DFT results

melt-quenched amorphous SiO₂-B₂O₃-TiO₂ (molar ratio 69.5:19.8:10.8) by r2SCAN+rVV10 (remark: a learned potential made the glass) → electronic dielectric constant 2.30, static dielectric constant 4.12
RbCuO₂ in Cmcm by r2SCANh → magnetic moment 0.0 μB per atom